First-principles data

rVV10 predicts that C4H5N3Se [P-1] has a cell volume of 282.7 Å³ and a number of atoms in the cell of 26. PBEsol+D3(BJ) gives Al5Bi3Se3 [Pmm2] a cell volume of 309.9 Å³ and a number of formula units Z of 1. DFT (PBEsol) gives YHf2B6 [P6/mmm] a volume of the conventional unit cell of 93.26 Å³, a number of atoms in the cell of 9 and a volume per atom of 10.36 Å³. r2SCAN meta-GGA gives Tl2Cr3Te6 [C2/m] a unit cell volume of 665.5 Å³ and a number of atoms in the cell of 22. DFT (PBE) gives zinc-blende AlSb a unit cell volume of 242.1 Å³ and a number of formula units Z of 4. DFT (PBE) gives Pt10AuAlP2 [Pmmm] a volume of the conventional unit cell of 219.0 Å³, a number of formula units Z of 1 and a volume per atom of 15.64 Å³. r2SCAN meta-GGA gives Ba2CrTaS6 [R-3m] a cell volume V (hexagonal axes) of 1385 Å³, a number of atoms in the cell of 60 and a volume per atom of 23.09 Å³. r2SCAN meta-GGA gives Ta2Ni9Ge [P4/mmm] a unit cell volume of 140.9 Å³ and a number of formula units Z of 1. PET-OMAD-S (machine-learned potential) gives Rb2PtC2 [P-3m1] a unit cell volume (5 atoms) of 128.0 Å³ and a volume per atom of 25.60 Å³. DFT (PBEsol) predicts that Ca2Cu2AsBi [Amm2] has a unit cell volume of 260.8 Å³, a number of atoms in the cell of 12 and a volume per atom of 21.74 Å³. MACE-MPA-0 (machine-learned potential) gives Zn5CdS2Se4 [R3] a unit cell volume (hexagonal axes, Z = 3) of 846.8 Å³. PET-OMat-S (machine-learned potential) gives Bi2MnAlO6 [P4/mmm] a unit-cell volume (10 atoms) of 114.3 Å³ and a volume per atom of 11.43 Å³. PET-OMAD-S (machine-learned potential) gives MgBe3Se3Te [Pmm2] a unit cell volume of 162.3 Å³ and a number of formula units Z of 1. PET-OMat-S (machine-learned potential) gives ScF3 [Pm-3m] a unit cell volume of 67.35 Å³, a number of formula units Z of 1 and a volume per atom of 16.84 Å³. DFT (PBEsol) predicts that B1 YN has a cell volume of 114.0 Å³ and a number of atoms in the cell of 8. r2SCAN meta-GGA predicts that Zr3O2 [R-3m] has a conventional cell volume (hexagonal axes, 15 atoms) of 216.6 Å³ and a volume per atom of 14.44 Å³. r2SCAN+rVV10 gives Y5Te6 [C2/m] a cell volume V of 680.9 Å³ and a number of atoms in the cell of 22. r2SCAN+D3(BJ) gives BaPbCl [R-3m] a volume of the conventional unit cell (hexagonal axes) of 626.9 Å³ and a number of atoms in the cell of 18. r2SCAN+rVV10 predicts that Ag2Hg2GeO5 [P2/c] has a unit cell volume of 310.4 Å³ and a number of formula units Z of 2. OFR2 predicts that zinc-blende SiGe [F-43m] has a unit cell volume of 168.9 Å³ and a number of atoms in the cell of 8. r2SCAN meta-GGA gives CaIr3 [P3m1] a volume of the conventional unit cell of 1294 Å³ and a number of formula units Z of 19. DFT (PBEsol) predicts that Zr3Ti3GeSi2 [P-62m] has a unit cell volume (Z = 1) of 155.9 Å³ and a volume per atom of 17.32 Å³. r2SCAN+rVV10 gives CsSb2S4 [P-1] a unit cell volume of 394.1 Å³ and a number of formula units Z of 2. DFT (PBEsol) predicts that Fe4Pt5Ni7 [Cmm2] has a unit-cell volume (Z = 2) of 393.7 Å³.